silicon-I by DFT (LDA) -> unit cell volume (8 atoms) 158.0 Å³
Ir3Na3SeS5 (Cm, #8) by hybrid DFT (HSE06) -> unit cell volume 436.4 Å³, number of formula units Z 2, volume per atom 18.18 Å³
AgNb (P4/mmm, #123) by WC -> unit cell volume (2 atoms) 33.88 Å³
BiSO (I4/mmm) by hybrid DFT (HSE06) -> unit cell volume 225.1 Å³, number of formula units Z 4
BiMgCs (P4/nmm, #129) by PBEsol+SOC -> unit cell volume (6 atoms) 225.2 Å³
Cu7Rh (Fm-3m, #225) by DFT (PBEsol) -> unit cell volume (32 atoms) 373.8 Å³
Cu4Cd2SiGeSe4Te4 (P1) by hybrid DFT (HSE06) -> unit cell volume 411.4 Å³, number of formula units Z 1
Zn4Mg4S5Se3 (R3m, #160) by DFT (PBEsol) -> unit cell volume (hexagonal axes) 1058 Å³, number of formula units Z 3, volume per atom 22.04 Å³
Sn5Au6Pr3 (Pmmn, #59) by DFT (r2SCAN) -> unit cell volume 652.4 Å³, number of formula units Z 2
Ta2Cl (C2/m, #12) by DFT (PBEsol) -> unit cell volume (6 atoms) 103.5 Å³
Fe15Mn (Pm-3m, #221) by MACE-MPA-0 (machine-learned potential) -> unit cell volume 188.8 Å³, number of formula units Z 1, volume per atom 11.80 Å³
Fe3Co (P4/nmm) by DFT (r2SCAN) -> unit cell volume 92.40 Å³, number of formula units Z 2
HgZn(CN)2I (Cm) by r2SCAN+rVV10 -> unit cell volume (28 atoms) 790.4 Å³, volume per atom 28.23 Å³
Mg3AsH3 (Pm-3m) by PET-OMat-S (machine-learned potential) -> unit cell volume (Z = 1) 120.5 Å³, volume per atom 17.22 Å³
rutile titanium dioxide (P42/mnm, #136) by PET-MAD (a learned potential that was trained on r2SCAN), at its own relaxed structure and not DFT's -> unit cell volume 62.40 Å³, number of atoms in the cell 6
MoTi2Si6 (Fddd, #70) by DFT (r2SCAN) -> unit cell volume (Z = 8) 986.4 Å³